Hf2SnB2 (R-3m); r²SCAN; minimum over directions of the r2SCAN phonon-limited resistivity ρ at room temperature: 11.25 μΩ-cm; maximum-to-minimum directional resistivity ratio from the r²SCAN functional: 2.20; phonon contribution to the resistivity at 77 K (Ziman formula, r2SCAN meta-GGA): 2.22 μΩ-cm; phonon-limited temperature coefficient of resistivity α (r2SCAN, 300 K): 0.381 % per K; Drude transport lifetime τtr at room temperature: 12.1 fs; unscreened plasma frequency ωp from the r²SCAN functional: 5.42 eV
HfNbC2 (R-3m, no. 166); r²SCAN; minimum over directions of the r2SCAN phonon-limited resistivity ρ at room temperature: 19.46 μΩ-cm; maximum-to-minimum directional resistivity ratio from the r²SCAN functional: 1.14; phonon contribution to the resistivity at 77 K (Ziman formula, r2SCAN meta-GGA): 2.16 μΩ-cm; phonon-limited temperature coefficient of resistivity α (r2SCAN, 300 K): 0.445 % per K; electron transport lifetime τtr at room temperature (Drude model, r2SCAN): 6.7 fs; unscreened plasma frequency ωp from the r²SCAN functional: 5.86 eV